We ran HSE06+D3 on Cu2TeBr6 in R-3, #148 (+2.4% uniaxial deformation along [1-100], cell otherwise fixed) (remark: without LO-TO splitting) and found that its highest optical phonon frequency at Γ is 191 1/cm.
When the 121Sb Mössbauer spectrum of MnSbO4 in I4_1md, #109 is calculated with DFT-r2SCAN, the Sb Mössbauer isomer shift with respect to InSb is 8.19 mm/s.
We ran DD-RSH-CAM on O-site N in Li4Ta3NbO12 in R3, #146 (crystallographic site 9b, atomic coordinates (0.05, 0.34, 0.61)) and found that its (+3/+2) defect level above the top of the valence band is 2.54 eV and its (+3/+2) defect level below the bottom of the conduction band is 3.80 eV.
When Mn16SiC4 in C2/m is calculated with DFT-r2SCAN, the orbital-resolved DOS at E_F for Mn 3d (eV⁻¹ per Mn atom) is 0.43, the orbital-resolved DOS at E_F for Si 3p (eV⁻¹ per Si atom) is 0.15 and the orbital-resolved DOS at E_F for C 2p (eV⁻¹ per C atom) is 0.073.
We ran r2SCAN+rVV10 and r2SCAN on Al2SbAs in P-4m2 (remark: signs depend on the cell's orientation) and found that its piezoelectric matrix element e15 (stress-charge form) is -0.09 C/m² and its piezoelectric matrix element e31 (stress-charge form) is -0.08 C/m².
When Cs4ThSe4 in C2/m, #12 is calculated with r2SCAN+rVV10, the distance to the convex hull is 54 meV atom⁻¹, the crystal binding energy relative to isolated atoms is 3.85 eV per atom, the mass density is 5.15 g/cm³ and the formation energy with SOC is -1.600 eV per atom.
When Cd on Sn's site in BeCdSn2As4 in I-4 (site 2b at 0 0 0.5) is calculated with r2SCAN+rVV10 with HSE06 band edges (remark: further charges may be stable), the number of unpaired electrons (q = -1) is 1 and the number of unpaired electrons (q = -2) is 0.00.
When tin(II) oxide carbodiimide in Pccn, #56 is calculated with DFT-HSE06, the optical dielectric constant is 5.44, the n is 2.33, the birefringence magnitude is 0.254, the sub-bandgap reflectance is 0.160 and the high-frequency polarizability α_∞ is 14.6 Å³ per formula unit.
When Ag4CdSi2S7 in Cc, #9 is calculated with r2SCAN shifted to the HSE06 gap, the calculated optical absorption onset relative to E_g is 0.39 eV, the lowest photon energy with direct absorption coefficient α_dir ≥ 10 μm⁻¹ is 3.66 eV, the 589 nm absorption coefficient due to k-conserving transitions is 0.00 per μm and the ideal PCE at 0.5 μm absorber thickness (direct transitions only) is 6.5 %.
We ran PET-OMat-S (machine-learned potential) on Ag2CdGeSeTe3 in P1, #1 (remark: doubtful: a label or description may not fit the structure that was computed) and found that its configurational energy relative to the ordered Cm structure containing 50% unlike pairs is 0.069 meV atom⁻¹.
When SrAgAuZn in R3m, #160 is calculated with DFT-r2SCAN, the unscreened free-carrier plasma energy ħω_p is 5.87 eV, the lowest of the three principal unscreened plasma energies is 3.62 eV, the first (lowest) plasmon energy is 3.78 eV, the width of the transparency window above the plasmon is 0.00 eV, the plasmonic quality factor −ε_1/ε_2 at 633 nm is 1.8 and the solar absorptance of an opaque sample is 27 %.
We ran r2SCAN+rVV10 on V2AlC(0001)/BiAlO3(11-20) and found that its shortest film–substrate distance is 1.96 Å and its interface dipole potential step ΔV is 1.19 eV.
When LaCoNi4 in Cmmm is calculated with DFT-r2SCAN, the magnetization M is 0.54 Bohr magnetons per atom.
When Ba6NiAg in P-31c, #163 is calculated with DFT-r2SCAN, the average volume per atom is 52.2 Å³/atom.
When SrGaGeH in P3m1, #156 is calculated with DFT-r2SCAN, the NLO coefficient d_powder is 67.1 pm/V, the maximum second-order NLO coefficient d for co-polarized fundamental and SH waves is 87.7 pm/V and the nonlinear optical Miller delta δ_M is 0.035 pm/V.
We ran WC on a (101)-oriented La6Sn3O2 surface in I4/mmm, #139 (14.3 Å thin film) (remark: doubtful: it includes the strain energy of another functional's geometry) and found that its E_surf is 0.83 J/m^2.
When La2Sc2Pt2O in I4/mmm, #139 is calculated with DFT-r2SCAN, the σ_abs/V for a small spherical nanoparticle in water at λ = 400–700 nm is 23 μm²/μm³ and the σ_abs/V for a small spherical nanoparticle in water at λ = 700–1350 nm is 7.4 μm²/μm³.
When RbNaS in P4/nmm is calculated with r2SCAN+rVV10, the Rb-site V_zz is 0.98 ×10²¹ V/m², the EFG asymmetry parameter η at the Rb site is 0.00, the Rb quadrupolar coupling magnitude is 3.17 MHz, the highest nuclear quadrupole resonance frequency of rubidium is 1.59 MHz, the Na-site V_zz is 0.26 ×10²¹ V/m² and the EFG asymmetry parameter η at the Na site is 0.00.
When Ca2NiMnO6 in P312, #149 is calculated with r2SCAN+U, the T_Curie is 5.4 K, the molecular-field ordering temperature is 18 K, the paramagnetic Curie temperature θ_p is 18 K, the energy span of the magnon dispersion is 6.2 meV, the D_sw is 3.7 meV Å² and the exchange stiffness constant is 0.04 pJ/m.
When Ba2P7Cl in P2_1/m, #11 is calculated with r2SCAN+rVV10, the rms atomic displacement of barium per Cartesian direction at 298 K is 0.121 Å, the rms atomic displacement of phosphorus per Cartesian direction at 298 K is 0.119 Å and the rms atomic displacement of chlorine per Cartesian direction at 298 K is 0.173 Å.
We ran r2SCAN with HSE06 band edges on O-site F in HgCdO2 in R-3m, #166 (remark: further charges may be stable) and found that its ZPL energy for hole capture by the 0 charge state is 1.63 eV and its ⟨ħω⟩ (h⁺ capture, initial q = 0) is 46 meV.
We ran DFT-r2SCAN on Co4MnSe8 in F-43m, #216 and found that its average QTAIM charge of Co is 0.57 e, its average QTAIM charge of Mn is 1.06 e and its average QTAIM charge of Se is -0.42 e.
When SrRu(BO3)2 in R-3, #148 is calculated with DFT-r2SCAN, the distance to the convex hull is 71 meV atom⁻¹, the crystal binding energy relative to isolated atoms is 6.08 eV per atom and the mass density is 4.43 g/cm³.
When half-Heusler LiInSn is calculated with PBEsol+SOC, the unscreened plasma energy ħω_pl is 2.0 eV, the rms Fermi velocity √⟨v_F²⟩ is 0.76 ×10⁶ m/s, the N(E_F) for both spins is 0.07 per eV per atom, the electron–phonon coupling constant λ is 0.07, the transport e-ph coupling strength (λ_tr) is 0.07 and the phonon energy at 50% of the integrated transport EPC strength λ_tr is 11 meV.